DFT results

Task: estimate the r²SCAN result for intermetallic Ag3AuIn (Pnma).
Answer: net spin moment 0.00 μB per atom

Task: estimate the HSE06 result for the molybdenum vanadium selenide Mo2VSe6 (Cm).
Answer: net spin moment 0.11 μB per atom

Q: What does r2SCANh give for PdGe11O24 (P1)?
A: The net spin moment is 0.00 μB per atom.

Task: estimate the r²SCAN result for Cu5O4(PO4)2 (P-1).
Answer: net spin moment 0.00 μB per atom

Q: What does r²SCAN give for intermetallic Sr3Ca4Ag (P4/mmm)?
A: The net spin moment is 0.00 μB per atom.

Task: estimate the r2SCAN0 result for Ba3Dy4O9 (R32) (remark: 4f moments left out).
Answer: net spin moment 0.00 μB per atom

Task: estimate the HSE06 result for the (100) intermetallic FeCoZn surface (I4mm) (11.4 Å film).
Answer: net spin moment 1.62 μB per atom

Q: What does r²SCAN give for the titanium ruthenium oxide TiRu2O6 (Cmmm)?
A: The net spin moment is 0.00 μB per atom.